amorphous Si50C36N14 at 2.302 g/cm³ was studied in r²SCAN+rVV10 (remark: a learned potential made the glass), where its Cahill–Pohl κ_min at 300 K equals 1.4 W m⁻¹ K⁻¹, its Cahill-Pohl minimum thermal conductivity at high temperature equals 1.9 W m⁻¹ K⁻¹, its longitudinal acoustic velocity equals 8.82 km/s and its shear wave speed equals 5.70 km/s.

Within r2SCAN meta-GGA, Li2SrBe4O6 (P4/ncc) is found to have a ΔE_hull of 0.0 meV atom⁻¹, an E_coh per atom of 5.62 eV per atom and a crystallographic density D_x of 3.41 g/cm³.

Within r2SCAN meta-GGA, Sr4Pt3P (Pmm2) (remark: metallic, and in good metals electrons carry most of the heat) is found to have a Pugh's ductility index (B/G) of 1.97, a speed of sound (longitudinal) of 3.38 km/s, a transverse elastic wave velocity v_t of 1.86 km/s, an average sound speed v_avg of 2.07 km/s, a Debye temperature θ_D of 206 K and a κ_ph,min of 0.44 W m⁻¹ K⁻¹.

Within r²SCAN+rVV10, neutral antisite Cl on the As sublattice (Cl_As) (site 1 of 2) in Ba4As2ClI (P2/m) (relative to the pure elements, supercell of 32 atoms) is found to have a defect formation energy of -0.9 eV.